{"formula": "IrRuMn2Ti2Si2", "sg": "P-4m2", "xc": "DFT (r2SCAN)", "states at Fermi level with spin-orbit coupling [per eV per atom]": 0.43, "cohesive energy with spin-orbit coupling [eV/atom]": 5.37}
{"formula": "Zr2N2Se", "sg": "P63/mmc", "case": "Vac_Zr, under the most favorable growth conditions for the defect", "xc": "r2SCAN with HSE06 band edges", "formation energy with Fermi level at valence band top (charge +2) [eV]": 5.40, "formation energy with Fermi level at valence band top (charge 0) [eV]": 6.30, "formation energy with Fermi level at valence band top (charge -4) [eV]": 8.44}
{"formula": "FeSn4", "sg": "P4/mmm", "xc": "DFT (r2SCAN)", "remark": "metallic, and in good metals electrons carry most of the heat", "bulk over shear modulus": 1.63, "longitudinal sound speed [km/s]": 3.87, "transverse sound speed [km/s]": 2.25, "mean sound speed [km/s]": 2.49, "Debye temperature [K]": 257, "minimum lattice thermal conductivity [W/(m K)]": 0.56}
{"formula": "Zn3SSeTe", "sg": "Imm2", "case": "-3% uniaxial strain along [010]", "xc": "DFT (r2SCAN)", "longest distance from Se to its first shell of neighbours [Å]": 2.460, "mean transverse strain [%]": 0.868}
{"formula": "TiVCN", "sg": "R3m", "case": "O_N (next to 6 Ti), sublattice concentration 1/8", "xc": "r2SCAN+D3(BJ)", "substitution energy [eV]": -1.67}
{"formula": "Sn3Rh4As", "sg": "Pm", "xc": "DFT (r2SCAN)", "states at the Fermi level per eV per atom of its element (Rh 4d)": 0.48, "states at the Fermi level per eV per atom of its element (Sn 5s)": 0.053, "states at the Fermi level per eV per atom of its element (Sn 5p)": 0.37, "states at the Fermi level per eV per atom of its element (As 4s)": 0.048, "states at the Fermi level per eV per atom of its element (As 4p)": 0.40}
{"formula": "InSi3N5", "sg": "Pna21", "xc": "PET-MAD, harmonic, on a structure that the potential relaxed and DFT didn't", "lowest optical phonon at Γ (negative if imaginary) by a learned potential [cm⁻¹]": 73, "highest phonon at Γ without the LO shift by a learned potential [cm⁻¹]": 1098, "lowest phonon among the waves that double the cell (negative if imaginary) by a learned potential [cm⁻¹]": 47, "most imaginary phonon (negative, or 0 if there is none) by a learned potential [cm⁻¹]": 0, "top of the phonon spectrum by a learned potential [cm⁻¹]": 1125, "mean phonon frequency by a learned potential [cm⁻¹]": 548}
{"formula": "AlIn3Ca3", "sg": "C2/m", "xc": "DFT (r2SCAN)", "states at the Fermi level [per eV per atom]": 0.52}
{"formula": "AlGaZnTe2Se2", "sg": "P1", "case": "electron carriers", "xc": "HSE06 + spin-orbit coupling", "highest power factor over relaxation time (300 K) [×10¹⁰ W/(m K² s)]": 7.5, "highest power factor over relaxation time (600 K) [×10¹⁰ W/(m K² s)]": 24, "highest power factor over relaxation time (900 K) [×10¹⁰ W/(m K² s)]": 44}
{"formula": "SnGe2O4", "sg": "P42/mbc", "case": "300 K", "xc": "DFT (r2SCAN)", "frequency below which heat is carried (50%) [cm-1]": 43, "frequency below which heat is carried (90%) [cm-1]": 121}
{"formula": "CoCdP2O7", "sg": "P1", "xc": "r2SCAN+U", "mean Bader charge (Cd) [e]": 1.44, "mean Bader charge (Co) [e]": 1.52, "mean Bader charge (P) [e]": 3.89, "mean Bader charge (O) [e]": -1.53}
{"formula": "Nb2O3", "sg": "Pbcn", "case": "no spin", "xc": "DFT (r2SCAN)", "density [g/cm³]": 7.04, "cohesive energy [eV/atom]": 6.84, "states at Fermi level [per eV per atom]": 0.203}
{"formula": "Cu3Ni2Y", "sg": "P6/mmm", "xc": "DFT (r2SCAN)", "superconducting temperature at other mu star (0.10) [K]": 0.00, "superconducting temperature at other mu star (0.16) [K]": 0.00}
{"formula": "WCaON2", "sg": "P1", "case": "electron carriers", "xc": "HSE06 + spin-orbit coupling", "Seebeck coefficient at 300 K (doping 1e+18 per cm³) [μV/K]": -501, "Seebeck coefficient at 300 K (doping 1e+19 per cm³) [μV/K]": -307, "Seebeck coefficient at 300 K (doping 1e+20 per cm³) [μV/K]": -143, "Seebeck coefficient at 300 K (doping 1e+21 per cm³) [μV/K]": -39}
{"formula": "V5Ge3", "sg": "I4/mcm", "xc": "PET-OMATPES (a learned potential that was trained on r2SCAN), at its own relaxed structure and not DFT's", "energy of formation [eV/atom]": -0.42, "expt.": "formation enthalpy -331.8 kJ/mol (tetragonal, 298 K)"}
{"formula": "Zn3HgMgS5", "sg": "R3m", "xc": "DFT (r2SCAN)", "hole mass (harmonic mean over directions) [m_e]": 0.551}
{"formula": "tetragonal WBaO4", "case": "W 4f7/2 core level", "xc": "hybrid DFT (HSE06)", "binding energy from the valence band top [eV]": 31.68}
{"formula": "BiSnAg4", "sg": "F-43m", "xc": "hybrid DFT (HSE06)", "lowest optical phonon at the zone centre (negative if imaginary) [cm⁻¹]": 14.43}
{"formula": "YAuSi", "sg": "P63mc", "case": "(11-20) surface, 4.3 Å film", "xc": "HISS+SOC", "theoretical band gap [eV]": 0.85}
{"formula": "cubic CaF2", "case": "+3% (110) biaxial strain", "xc": "DFT (r2SCAN)", "hole mass (harmonic mean over directions) [m_e]": 2.034, "energy relative to the unstrained cell [meV/atom]": 10.83, "mean in-plane stress, positive in tension [GPa]": 4.138}
{"formula": "Zn2IrBa2", "sg": "C2/m", "xc": "DFT (r2SCAN)", "unscreened plasma energy of free electrons [eV]": 2.49, "least unscreened plasma energy over polarisations [eV]": 2.24, "lowest plasmon [eV]": 10.55, "sunlight absorbed by an opaque piece [%]": 49, "daylight through a 10 nm film [%]": 30, "width of hyperbolic range [eV]": 0.00}
{"formula": "Na5Zr2F13", "sg": "C2/m", "case": "holes", "xc": "r2SCAN + spin-orbit coupling", "remark": "The holes are so heavy that they may hop rather than move in bands, which the calculation assumes", "highest power factor over relaxation time (300 K) [×10¹⁰ W/(m K² s)]": 16, "highest power factor over relaxation time (600 K) [×10¹⁰ W/(m K² s)]": 17, "highest power factor over relaxation time (900 K) [×10¹⁰ W/(m K² s)]": 17}
{"formula": "Ba6NiIn2", "sg": "P21/c", "xc": "DFT (r2SCAN)", "energy of formation [eV/atom]": -0.23}
{"formula": "GaZn3Au4Ba2", "sg": "P-4m2", "case": "+3% (001) biaxial strain", "xc": "MACE-MPA-0 (machine-learned potential)", "energy relative to the unstrained cell [meV/atom]": 6.145, "mean in-plane stress, positive in tension [GPa]": 1.433}
{"formula": "Al2Ni3Co3Nb4", "sg": "Pm", "xc": "DFT (r2SCAN)", "density of states within about 0.4 eV of the Fermi level [states/eV per atom]": 1.115, "shear modulus (Hill average) [GPa]": 98.92, "Young's modulus (Hill average) [GPa]": 257.0, "Poisson's ratio (Hill average)": 0.299, "longitudinal speed of sound in a polycrystal [km/s]": 6.490, "transverse speed of sound in a polycrystal [km/s]": 3.475}
{"formula": "Fe3La", "sg": "R-3m", "xc": "DFT (r2SCAN)", "nearest neighbours (Fe–Fe) [Å]": 2.51, "nearest neighbours (La–Fe) [Å]": 3.05}
{"formula": "Ta2ZrCN2", "sg": "Pm", "xc": "rMS-RPBEl", "density of states within about 0.4 eV of the Fermi level [states/eV per atom]": 0.437}
{"formula": "Sn2InMg6", "sg": "Immm", "xc": "DFT (r2SCAN)", "mean Bader basin volume (Mg) [Å³]": 10.3, "mean Bader basin volume (In) [Å³]": 47.8, "mean Bader basin volume (Sn) [Å³]": 48.2}
{"formula": "Y3Rh9In3Si2", "sg": "P-62m", "xc": "DFT (r2SCAN)", "reflectance (450 nm) [%]": 49, "reflectance (550 nm) [%]": 54, "reflectance (633 nm) [%]": 58, "reflectance (650 nm) [%]": 58}
{"formula": "MoAgKCl6", "sg": "P-31c", "xc": "r2SCAN+U+rVV10", "effective density of valence states at 300 K [per cm³]": 1.8e+20, "distance to the next valence band of its spin [eV]": 0.00, "distance to the valence top of the other spin [eV]": 0.20}
{"formula": "Al2ScB3N6", "sg": "Cm", "case": "neutral B_i, 36-atom supercell, elemental reference states", "xc": "optB86b-vdW", "remark": "doubtful: it includes the strain energy of another functional's geometry", "defect formation energy [eV]": 0.76}
{"formula": "AlLiGe", "sg": "F-43m", "case": "Mg_Al, under the most favorable growth conditions for the defect", "xc": "r2SCAN with HSE06 band edges", "formation energy with Fermi level at valence band top (charge 0) [eV]": 0.26, "formation energy with Fermi level at valence band top (charge -1) [eV]": 0.28}